DFT results

CaPtZn₂ (Pnma) / r2SCAN meta-GGA / Pt 5d electron count per atom (filled states): 9.4 / occupied Pt 5d band centre relative to EF: -3.47 eV / Zn 3d electron count per atom (filled states): 10 / occupied Zn 3d band centre relative to EF: -7.38 eV
Y₂Ga₁₂Al (P4/nbm) / r2SCAN meta-GGA / Al 3p electron count per atom (filled states): 2.0 / occupied Al 3p band centre relative to EF: -4.26 eV
Ca2Ni5C3 (P4/mbm) / r2SCAN meta-GGA / Ni 3d electron count per atom (filled states): 8.8 / occupied Ni 3d band centre relative to EF: -1.91 eV / C 2p electron count per atom (filled states): 3.5 / occupied C 2p band centre relative to EF: -5.22 eV
C₆H₆ClN (Pnma) / r2SCAN+rVV10 / C 2p electron count per atom (filled states): 2.8 / occupied C 2p band center relative to the valence band maximum: -5.38 eV / H 1s electron count per atom (filled states): 0.6 / occupied H 1s band center relative to the valence band maximum: -6.84 eV / N 2p electron count per atom (filled states): 4.1 / occupied N 2p band center relative to the valence band maximum: -5.76 eV
Li₂CaNbF₈ (I-4) / r2SCAN meta-GGA / Nb 4d electron count per atom (filled states): 2.5 / occupied Nb 4d band center relative to the valence band maximum: -5.37 eV / F 2p electron count per atom (filled states): 5.7 / occupied F 2p band center relative to the valence band maximum: -6.12 eV
AgPd₂F₅ (C2/m) / r2SCAN meta-GGA / Ag 4d electron count per atom (filled states): 9.9 / occupied Ag 4d band center relative to the valence band maximum: -2.29 eV / Pd 4d electron count per atom (filled states): 8.4 / occupied Pd 4d band center relative to the valence band maximum: -2.65 eV / F 2p electron count per atom (filled states): 5.6 / occupied F 2p band center relative to the valence band maximum: -5.27 eV
C13H10Ag3As2NO5 (P-1) / r2SCAN+rVV10 / As 4p electron count per atom (filled states): 1.4 / occupied As 4p band center relative to the valence band maximum: -6.04 eV / O 2p electron count per atom (filled states): 4.9 / occupied O 2p band center relative to the valence band maximum: -3.96 eV / N 2p electron count per atom (filled states): 3.7 / occupied N 2p band center relative to the valence band maximum: -4.06 eV
Zr₂O (P-3m1) / r2SCAN meta-GGA / Zr 4d electron count per atom (filled states): 2.8 / occupied Zr 4d band centre relative to EF: -2.03 eV / O 2p electron count per atom (filled states): 4.9 / occupied O 2p band centre relative to EF: -7.06 eV
Mg₂Rh₂PdZn₅ (P4/mbm) / r2SCAN meta-GGA / Rh 4d electron count per atom (filled states): 9.0 / occupied Rh 4d band centre relative to EF: -2.43 eV / Pd 4d electron count per atom (filled states): 9.6 / occupied Pd 4d band centre relative to EF: -3.14 eV / Zn 3d electron count per atom (filled states): 10 / occupied Zn 3d band centre relative to EF: -7.50 eV
La₂MgCu₃Zn₄ (P-4m2) / r2SCAN meta-GGA / Zn 3d electron count per atom (filled states): 10 / occupied Zn 3d band centre relative to EF: -7.37 eV
NbRu6In5 (Cmmm) / r2SCAN meta-GGA / Nb 4d electron count per atom (filled states): 3.8 / occupied Nb 4d band centre relative to EF: -2.82 eV / Ru 4d electron count per atom (filled states): 7.5 / occupied Ru 4d band centre relative to EF: -1.78 eV / In 5s electron count per atom (filled states): 0.9 / occupied In 5s band centre relative to EF: -6.46 eV
Ti₃In₃Al₂ (P-62m) / r2SCAN meta-GGA / Al 3p electron count per atom (filled states): 2.3 / occupied Al 3p band centre relative to EF: -3.30 eV
C₁₃H₁₁NO₃S (P-1) / r2SCAN+rVV10 / C 2p electron count per atom (filled states): 2.8 / occupied C 2p band center relative to the valence band maximum: -4.90 eV / H 1s electron count per atom (filled states): 0.7 / occupied H 1s band center relative to the valence band maximum: -5.71 eV / O 2p electron count per atom (filled states): 4.3 / occupied O 2p band center relative to the valence band maximum: -4.05 eV
CaPdAl3 (I4mm) / r2SCAN meta-GGA / Pd 4d electron count per atom (filled states): 9.4 / occupied Pd 4d band centre relative to EF: -3.78 eV / Al 3p electron count per atom (filled states): 2.3 / occupied Al 3p band centre relative to EF: -2.88 eV
CsScF₄ (Cmcm) / r2SCAN meta-GGA / Cs 5p electron count per atom (filled states): 5.9 / occupied Cs 5p band center relative to the valence band maximum: -4.07 eV / Sc 3d electron count per atom (filled states): 1.0 / occupied Sc 3d band center relative to the valence band maximum: -1.99 eV / F 2p electron count per atom (filled states): 5.6 / occupied F 2p band center relative to the valence band maximum: -1.18 eV
TlBa6I5 (C2/m) / r2SCAN+rVV10 / Tl 6s electron count per atom (filled states): 1.7 / occupied Tl 6s band centre relative to EF: -6.14 eV / Tl 6p electron count per atom (filled states): 4.0 / occupied Tl 6p band centre relative to EF: -0.67 eV / Ba 5p electron count per atom (filled states): 6.0 / occupied Ba 5p band centre relative to EF: -15.00 eV
Ca₂RuP₄ (P2₁/c) / r2SCAN meta-GGA / Ru 4d electron count per atom (filled states): 7.4 / occupied Ru 4d band center relative to the valence band maximum: -2.27 eV / P 3p electron count per atom (filled states): 3.9 / occupied P 3p band center relative to the valence band maximum: -3.28 eV
C₁₄H₈N₂O₄ (Pc) / r2SCAN+rVV10 / C 2p electron count per atom (filled states): 2.6 / occupied C 2p band center relative to the valence band maximum: -4.78 eV / H 1s electron count per atom (filled states): 0.7 / occupied H 1s band center relative to the valence band maximum: -5.55 eV / O 2p electron count per atom (filled states): 4.6 / occupied O 2p band center relative to the valence band maximum: -3.06 eV
LiInTe₂ (Pna2₁) / r2SCAN+rVV10 / In 5s electron count per atom (filled states): 1.1 / occupied In 5s band center relative to the valence band maximum: -5.61 eV / In 5p electron count per atom (filled states): 1.7 / Te 5s electron count per atom (filled states): 1.7 / occupied Te 5s band center relative to the valence band maximum: -10.31 eV / Te 5p electron count per atom (filled states): 4.6
Cu₇GaSi₂ (I4/mmm) / r2SCAN meta-GGA / Si 3p electron count per atom (filled states): 3.5 / occupied Si 3p band centre relative to EF: -3.98 eV
Hf5Fe4Ni (P4/mmm) / r2SCAN meta-GGA / Hf 5d electron count per atom (filled states): 3.1 / occupied Hf 5d band centre relative to EF: -2.47 eV / Fe 3d electron count per atom (filled states): 6.9 / occupied Fe 3d band centre relative to EF: -1.66 eV / Ni 3d electron count per atom (filled states): 8.8 / occupied Ni 3d band centre relative to EF: -2.51 eV
Sc₅Ir₄Si₁₀ (P4/mbm) / r2SCAN meta-GGA / Sc 3d electron count per atom (filled states): 1.9 / occupied Sc 3d band centre relative to EF: -2.44 eV / Ir 5d electron count per atom (filled states): 8.1 / occupied Ir 5d band centre relative to EF: -3.94 eV / Si 3p electron count per atom (filled states): 2.9 / occupied Si 3p band centre relative to EF: -3.94 eV
CoPtTe4 (C2/m) / r2SCAN+rVV10 / Co 3d electron count per atom (filled states): 8.0 / occupied Co 3d band centre relative to EF: -1.65 eV / Pt 5d electron count per atom (filled states): 8.9 / occupied Pt 5d band centre relative to EF: -4.10 eV / Te 5s electron count per atom (filled states): 1.9 / occupied Te 5s band centre relative to EF: -11.65 eV
Ba₂Ag₄In₃Sn (P-4m2) / r2SCAN meta-GGA / Ba 5p electron count per atom (filled states): 6.0 / occupied Ba 5p band centre relative to EF: -13.83 eV / Ag 4d electron count per atom (filled states): 9.8 / occupied Ag 4d band centre relative to EF: -5.01 eV / In 5s electron count per atom (filled states): 1.5 / occupied In 5s band centre relative to EF: -5.38 eV
Zr(IO3)4 (P4/n) / r2SCAN+rVV10 / Zr 4d electron count per atom (filled states): 1.7 / occupied Zr 4d band center relative to the valence band maximum: -3.63 eV / I 5p electron count per atom (filled states): 2.2 / occupied I 5p band center relative to the valence band maximum: -4.97 eV / O 2p electron count per atom (filled states): 4.9 / occupied O 2p band center relative to the valence band maximum: -2.25 eV
Ba₄CaCu₃O₉ (Pm-3n) / r2SCAN meta-GGA / Ba 5p electron count per atom (filled states): 5.9 / occupied Ba 5p band centre relative to EF: -10.87 eV / Cu 3d electron count per atom (filled states): 9.1 / occupied Cu 3d band centre relative to EF: -2.93 eV / O 2p electron count per atom (filled states): 5.2 / occupied O 2p band centre relative to EF: -1.98 eV
Cr₂Ti₄O₁₁ (P-1) / r2SCAN+U / Cr 3d electron count per atom (filled states): 4.1 / occupied Cr 3d band center relative to the valence band maximum: -2.54 eV / Ti 3d electron count per atom (filled states): 1.8 / occupied Ti 3d band center relative to the valence band maximum: -4.47 eV / O 2p electron count per atom (filled states): 4.9 / occupied O 2p band center relative to the valence band maximum: -3.72 eV
La2CoIrN (P4/mmm) / r2SCAN meta-GGA / Ir 5d electron count per atom (filled states): 8.1 / occupied Ir 5d band centre relative to EF: -2.05 eV / N 2p electron count per atom (filled states): 4.1 / occupied N 2p band centre relative to EF: -4.09 eV
Zn5Se4S (P3m1) / r2SCAN meta-GGA / Zn 3d electron count per atom (filled states): 10 / occupied Zn 3d band center relative to the valence band maximum: -6.49 eV / Se 4p electron count per atom (filled states): 5.2 / occupied Se 4p band center relative to the valence band maximum: -2.55 eV / S 3p electron count per atom (filled states): 5.2 / occupied S 3p band center relative to the valence band maximum: -2.98 eV
Y2Zn3Ge4 (Cmce) / r2SCAN meta-GGA / Ge 4p electron count per atom (filled states): 3.3 / occupied Ge 4p band centre relative to EF: -3.00 eV
Hf₂AgIn (P4/mmm) / r2SCAN meta-GGA / Hf 5d electron count per atom (filled states): 3.1 / occupied Hf 5d band centre relative to EF: -1.86 eV / Ag 4d electron count per atom (filled states): 9.7 / occupied Ag 4d band centre relative to EF: -5.44 eV / In 5s electron count per atom (filled states): 1.0 / occupied In 5s band centre relative to EF: -6.41 eV
PuPtIn (P-62m) / r2SCAN meta-GGA / Pu 6d electron count per atom (filled states): 2.4 / occupied Pu 6d band centre relative to EF: -3.07 eV / Pu 5f electron count per atom (filled states): 5.4 / occupied Pu 5f band centre relative to EF: -1.05 eV / Pt 5d electron count per atom (filled states): 8.9 / occupied Pt 5d band centre relative to EF: -3.58 eV